Simulation summary

r²SCAN run on Lu2N (space group #141) finished: DOS within ~0.2 eV of EF = 0.844 states/eV per atom
r²SCAN run on TaRuRhIn (space group F-43m) finished: m(Ta) = 0.05 μB, m(Ru) = 0.43 μB, m(Rh) = 0.42 μB
r²SCAN run on NbP (space group #187) finished: u_rms,∥c(Nb, 298 K) = 0.047 Å, rms displacement of Nb perpendicular to c at 298 K = 0.053 Å, u_rms,∥c(P, 298 K) = 0.058 Å, rms displacement of P perpendicular to c at 298 K = 0.061 Å
r²SCAN run on Ge(001) covered by LaIr5 finished: interfacial energy σ = -0.70 J/m^2
HSE run on Eu(NO3)(OH)2 (space group #4) finished: computed smallest valence-to-conduction band separation at the same k-point = 3.56 eV
r²SCAN run on CoNi14Rh (space group #38) finished: net magnetic moment μ = 0.82 μ_B/atom
HSE run on Tl2CeSnTe4 (space group #10) finished: computed electronic band gap = 0.00 eV
r²SCAN+rVV10 run on Ge2As2Te5 (space group #164), beryllium at the arsenic position (Be_As), sublattice concentration 1/8 finished: ΔE_sub = -0.26 eV
r²SCAN run on Cs2RbSiF7 (space group #65) finished: mean Bader charge on cesium atoms = 0.93 e, mean Bader charge on rubidium atoms = 0.92 e, mean Bader charge on silicon atoms = 3.41 e, mean Bader charge on fluorine atoms = -0.88 e
HSE run on Cs2NbCl5F (space group #107) finished: maximum absolute local magnetic moment on Nb (atomic-sphere integration) = 0.42 μB
HSE run on NaRhTe2 (space group #166) finished: computed minimum direct energy gap = 1.339 eV
DFT-LDA run on Hf2SnS4Se2 (space group Cm) finished: enthalpy of mixing ΔH_mix from the Cm end members Sn3S4Se2 and Hf3S4Se2 = 51.94 meV atom⁻¹
r²SCAN run on Mo3Pt2N (space group #213) finished: Mo–N nearest-neighbor distance = 2.15 Å, minimum Pt–Pt interatomic distance = 2.60 Å
r²SCAN run on Mg2CuGe (space group #11) finished: reflectance (λ = 450 nm) = 58 %, reflectance (λ = 550 nm) = 57 %, reflectance (λ = 633 nm) = 55 %, reflectance (λ = 650 nm) = 54 %
GGA-PBEsol run on IrRhZnGa (space group #216) finished: average volume per atom = 13.3 Å³/atom
HSE run on a-S-Ge-Sb-Si (32 at.% Ge, 14 at.% Sb and 14 at.% Si, balance S) (remark: a learned potential made the glass) finished: computed Eg (without band tails) = 1.75 eV
GGA-PBEsol run on NbZnAlGe (space group #119) finished: crystallographic density Dx = 6.97 g/cc, signed distance to the hull of all other phases (positive above) = 66 meV atom⁻¹, Fermi-level density of states = 0.42 per eV per atom
r²SCAN+U run on MgTi3V5O16 (space group #1) finished: TC = 68 K, TMF = 180 K, paramagnetic Curie temperature θp = 146 K, magnon bandwidth W = 138 meV, stiffness constant D in the magnon dispersion E = Dq² = 53 meV Å², exchange stiffness constant Aex = 0.54 pJ/m
r²SCAN+rVV10 run on a-Si23.5Y15.1O44.8N16.6 (remark: a learned potential made the glass; this method failed its lab check; its conductivities tend to be low) finished: thermal conductivity (Allen-Feldman, 600 K) = 0.931 W m-1 K-1
r²SCAN with HSE06 band edges run on AlSb(110) covered by Lu (remark: this method failed a lab check: a barrier's change between two contacts on one III–V crystal; this method failed a lab check: a barrier's change between two nitrides or other such compounds on Si or Ge) finished: Ec − EF at the interface = 0.67 eV, EF − Ev at the interface = 0.90 eV
LAK run on HfZr5C3N3 (space group Cm), -2.4% biaxial strain in the (001) plane finished: computed electronic band gap = 0.00 eV
r²SCAN run on GeSn3 (space group #67) finished: DOS within ~0.4 eV of EF = 0.127 states/eV per atom, highest zone-center phonon frequency of the computed cell = 232.8 1/cm
r²SCAN run on NbFe6Ge6(10-10) (space group #191) finished: surface formation energy = 1.47 J/m^2
TASK run on BaSrMgB2S6 (space group #8) finished: average electron effective mass = 0.87 mₑ